DFT results

| Formula | Symmetry | Case | Theory | Remark | Result |
|---|---|---|---|---|---|
| Ca2 Cl1 O4 V1 | Pbcm, #57 | Ca-site Pm, multiplicity 4, Wyckoff letter c, fractional position 0.12, 0.25, 0 | r2SCAN with HSE06 band edges | further charges may be stable | number of unpaired electrons outside 4f shells in charge state +1 0.00; number of unpaired electrons outside 4f shells in charge state 0 1 |
| Cs3 Pm1 Pr2 S6 | C2/m, #12 | Pm on the Pr site | r2SCAN+rVV10 with HSE06 band edges | - | number of unpaired electrons outside 4f shells in charge state +2 0.00; number of unpaired electrons outside 4f shells in charge state +1 1; number of unpaired electrons outside 4f shells in charge state 0 0.00 |
| praseodymium indate | Pnma, #62 | In on the Pr site | r2SCAN with HSE06 band edges | further charges may be stable | number of unpaired electrons outside 4f shells in charge state +2 0.00; number of unpaired electrons outside 4f shells in charge state +1 1; number of unpaired electrons outside 4f shells in charge state 0 0.00; number of unpaired electrons outside 4f shells in charge state -2 0.00 |
| B2 Cu2 S3 Se1 | C2, #5 | Cu-site Ho | r2SCAN with HSE06 band edges | further charges may be stable | number of unpaired electrons outside 4f shells in charge state +2 0.00; number of unpaired electrons outside 4f shells in charge state +1 1; number of unpaired electrons outside 4f shells in charge state 0 0.00; number of unpaired electrons outside 4f shells in charge state -2 0.00 |
| dimagnesium silicate | P-3m1, #164 | Mg-site Sm, at (0, 0, 0), Wyckoff 1a | r2SCAN with HSE06 band edges | further charges may be stable | number of unpaired electrons outside 4f shells in charge state +1 0.00; number of unpaired electrons outside 4f shells in charge state 0 1 |
| calcium gallium sulfide | Fddd, #70 | Ca-site Gd, at (0.12, 0.12, 0.12), Wyckoff 8a | r2SCAN with HSE06 band edges | - | number of unpaired electrons outside 4f shells in charge state +1 0.00; number of unpaired electrons outside 4f shells in charge state 0 1; number of unpaired electrons outside 4f shells in charge state -1 0.00; number of unpaired electrons outside 4f shells in charge state -3 0.00 |
| C2 Cs1 O6 Sm1 | C2/c, #15 | Sm-site Hf | r2SCAN with HSE06 band edges | further charges may be stable | number of unpaired electrons outside 4f shells in charge state +1 0.00; number of unpaired electrons outside 4f shells in charge state 0 1 |